Simulation summary

Compound	Symmetry	Case	Functional	Electronic density of states near the Fermi level (within about 0.2 eV) [states/eV per atom]
BaCuTe2	P4/nmm, tetragonal	under biaxial strain of -0.5% in the (001) plane	rVV10	0.223